Calculated properties

GFN1-xTB (tight binding) run on Ge5Sn (P2/m) finished: volume of the conventional unit cell = 305.8 Å³, number of atoms in the cell = 12
r²SCAN+U+rVV10 run on Cs3MnBr5 (I4/mcm) finished: cell volume V = 1383 Å³, number of formula units Z = 4
HSE06+D3 run on Sb2Te2S (R-3m) finished: conventional cell volume (hexagonal axes, 15 atoms) = 413.4 Å³, volume per atom = 27.56 Å³
r2SCAN meta-GGA run on B20 RuGe finished: volume of the conventional unit cell = 115.1 Å³, number of atoms in the cell = 8
r²SCAN+rVV10 run on Cs6Tl4Ca5Cl20 (P1) finished: unit cell volume (35 atoms) = 1177 Å³, volume per atom = 33.64 Å³
PET-OMat-S (machine-learned potential) run on CoRuSi2Ge2 (R-3m) finished: unit-cell volume (hexagonal axes, 18 atoms) = 271.8 Å³
MACE-MPA-0 (machine-learned potential) run on KYTi2O6 (P4/mmm) finished: conventional cell volume = 118.4 Å³, number of atoms in the cell = 10, volume per atom = 11.84 Å³
PET-MAD-S 1.6 (machine-learned potential) run on Fr2CsRbPt2H4 (Amm2) finished: cell volume = 548.1 Å³, number of formula units Z = 2
r²SCAN+D3(BJ) run on Ca2LaLu (P4mm) finished: unit cell volume (Z = 1) = 147.9 Å³
r2SCAN meta-GGA run on RuRhZnSi (F-43m) finished: unit cell volume = 203.2 Å³, number of atoms in the cell = 16
PET-MAD-S 1.6 (machine-learned potential) run on Ga2AlAsSb2 (Imm2) finished: conventional cell volume = 322.5 Å³, number of formula units Z = 2, volume per atom = 26.88 Å³
PBEsol+D3 run on Zn5S2Te3 (Imm2) finished: cell volume = 480.6 Å³, number of formula units Z = 2
Stillinger-Weber (force field) run on Hg2SSe (R3m) finished: volume of the unit cell (hexagonal axes, 12 atoms) = 318.8 Å³
HSE06 hybrid DFT run on InAuSb (F-43m) finished: unit cell volume = 302.2 Å³, number of atoms in the cell = 12, volume per atom = 25.19 Å³
HSE06+D3 run on KCdP (Pnma) finished: conventional cell volume = 269.4 Å³, number of atoms in the cell = 12
PET-OMat-S (machine-learned potential) run on Cu2ZrSTe2 (C2/m) finished: cell volume V = 569.5 Å³, number of atoms in the cell = 24, volume per atom = 23.73 Å³